First-principles data

MgZr4SnC2 (P-6m2) by r2SCAN => resistivity times mean free path along worst axis 75.5 ×10⁻¹⁶ Ω m²
Ni2HfYP2 (P6_3/mmc) by r2SCAN => resistivity times mean free path along worst axis 21.0 ×10⁻¹⁶ Ω m²
Ga3PdHf4 (Pmm2) by r2SCAN => resistivity times mean free path along worst axis 38.9 ×10⁻¹⁶ Ω m²
Mn2Pd3Sb (P-3m1) by r2SCAN => resistivity times mean free path along worst axis 21.3 ×10⁻¹⁶ Ω m², spin polarisation of current 29 %
NiTaTi (Fddd) by r2SCAN => resistivity times mean free path along worst axis 17.6 ×10⁻¹⁶ Ω m², spin polarisation of current -5 %
Pd14NiTe (Amm2) by r2SCAN => resistivity times mean free path along worst axis 20.3 ×10⁻¹⁶ Ω m², spin polarisation of current -4 %
Pt2NiFe5 (Pbam) by r2SCAN => resistivity times mean free path along worst axis 12.5 ×10⁻¹⁶ Ω m², spin polarisation of current 71 %
AuYLa (Amm2) by r2SCAN => resistivity times mean free path along worst axis 25.1 ×10⁻¹⁶ Ω m²
RuMnCaSrO6 (P2_1) by r2SCAN+U => resistivity times mean free path along worst axis 109 ×10⁻¹⁶ Ω m², spin polarisation of current 100 %
CrMoY2C3 (Cm) by r2SCAN => resistivity times mean free path along worst axis 58.4 ×10⁻¹⁶ Ω m², spin polarisation of current -12 %
InZn11Au (C2/m) by r2SCAN => resistivity times mean free path along worst axis 12.1 ×10⁻¹⁶ Ω m²
Zn6Au5Cu (Immm) by r2SCAN => resistivity times mean free path along worst axis 10.7 ×10⁻¹⁶ Ω m²
Mg2Pd2In (P4/mbm) by r2SCAN => resistivity times mean free path along worst axis 12.0 ×10⁻¹⁶ Ω m²
SrMg2CoGa (P4/mmm) by r2SCAN => resistivity times mean free path along worst axis 66.4 ×10⁻¹⁶ Ω m²
InCdAuCa (Cmc2_1) by r2SCAN => resistivity times mean free path along worst axis 23.8 ×10⁻¹⁶ Ω m²
FeCo5Pt12 (Cmmm) by r2SCAN => resistivity times mean free path along worst axis 15.4 ×10⁻¹⁶ Ω m², spin polarisation of current 56 %